## BaZnMnF6 (space group P312), (10-10) surface plane, terminated by 2 F over Zn, from the bulk band edges
HSE results
surface electron affinity (EA): 2.13 eV

## Ca4MgPtSi2 (space group I4/mcm)
r²SCAN results
incompressibility: 55 GPa